Compound & Symmetry & System & Method & Remark & Electron effective mass [m₀] \\
\hline
In3GaSe3S & Cm & +2% biaxial strain in the (100) plane, other dimensions held & LDA & doubtful: the gap is so narrow that the bands may be inverted & 0.08 \\
monoclinic C$_{6}$FI$_{2}$N$_{3}$O$_{6}$ & C2 & - & LDA & doubtful & 3.29 \\
orthorhombic barium lead strontium oxide (Ba$_{2}$PbSrO$_{4}$) & Cmmm & - & HISS & - & 0.57 \\
monoclinic ordered ZrS$_{1.5}$Se$_{0.5}$ & Pm & - & rVV10 & - & 0.60 \\
monoclinic barium lead zirconium oxide (Ba$_{2}$PbZr$_{3}$O$_{9}$) & C2 & +3.6% biaxial strain parallel to (100), zero out-of-plane strain & LDA & - & 0.74 \\
Y3Si2O6Cl5 & C2/m & - & r2SCAN & - & 1.80 \\
trigonal indium plutonium bromide (InPu$_{2}$Br$_{6}$) & P$\bar{3}$1m & - & r2SCAN+rVV10 & - & 40.00 \\
RbLi3Ga4H4 & Pm & - & r2SCAN & doubtful & 0.41 \\
triclinic C$_{8}$H$_{4}$O$_{8}$Pb$_{2}$ & P$\bar{1}$ & - & r2SCAN+rVV10 & - & 2.20 \\
monoclinic C$_{6}$F$_{4}$I$_{2}$ & P2$_{1}$/c & - & rVV10 & - & 0.63 \\
tetragonal zinc titanium nitride (ZnTiN$_{2}$) & I$\bar{4}$2d & - & r2SCAN & - & 0.73 \\
C21H12OSe2 & P2/c & - & rVV10 & - & 2.75 \\
ScAsO4 & P2/c & - & PBEsol & - & 0.85 \\
orthorhombic K$_{2}$Ag$_{2}$GeS$_{4}$ & Fddd & - & r2SCAN & - & 0.32 \\
hexagonal magnesium palladium oxide (MgPdO$_{3}$) & P6$_{3}$22 & - & r2SCAN & doubtful & 1.50 \\
BaHfAs2O8 & C2/m & - & r2SCAN+D3(BJ) & doubtful & 0.50 \\